monoclinic Cd<sub>3</sub>SeTe<sub>2</sub> in Cc, No. 9, temperature: 600, carriers: holes, doping: 19
functional: r2SCAN meta-GGA
ratio of the best axis's peak power factor with holes at 600 K by AMSET to the worst axis's at that doping: 1.2
peak figure of merit with holes at 600 K for an assumed lattice: 0.42
holes' deformation potential: 1.9 eV
electronic permittivity, as AMSET was given it: 7.2

tetragonal InNi<sub>9</sub>Si<sub>2</sub> in P4/mmm, No. 123
functional: r2SCAN meta-GGA
interband ε2 (0.5 eV): 47
interband ε2 (0.75 eV): 67
interband ε2 (1 eV): 73
interband ε2 (1.25 eV): 64
interband ε2 (1.5 eV): 46
interband ε2 (2 eV): 24

tetragonal MnPt<sub>9</sub>Sc<sub>2</sub> in P4/mmm, No. 123
functional: r2SCAN meta-GGA
bulk modulus: 220 GPa

monoclinic AgKTe<sub>3</sub>Zr in P2<sub>1</sub>/m, No. 11
functional: r2SCAN with spin–orbit coupling
r2SCAN gap with the coupling: 0.16 eV